First-principles data

Calculations on FO<sub>3</sub>PmSe [P2<sub>1</sub>/m] with HSE06 (remark: 4f levels left out) yield a calculated E<sub>g</sub>^dir of 5.67 eV.
Calculations on K<sub>2</sub>MoO<sub>6</sub>Se [P2<sub>1</sub>/c] with HSE06 yield a calculated E<sub>g</sub>^dir of 4.81 eV and a bandgap calculated with spin–orbit coupling (SOC) of 4.77 eV.